Task: estimate the r2SCAN result for fergusonite lanthanum niobate (C2/c, #15).
Answer: second-order elastic constant C46 8.8 GPa